crystal	space group	case	theory	remark	result
RbPuSnS₃	P2₁/m, No. 11	-	r2SCAN+rVV10	-	saturation magnetic polarisation J_s 0.32 T
La₅S₇	C2/m, No. 12	-	r2SCAN+rVV10	-	visible light transmittance of a 10 nm film 86 %; spectral width of the indefinite-permittivity range 0.32 eV; avg. Im ε_inter for λ from 800 to 2500 nm 3.0
V6AuSn	Amm2	-	r2SCAN meta-GGA	-	electronic density of states N(E_F) with SO coupling 0.62 per eV per atom
Mg3TeO6	R3	Li on Mg's site, site 3a at 0 0 0.49	r2SCAN with HSE06 band edges	further charges may be stable	emission FWHM at 300 K for electron capture in charge state 0 0.73 eV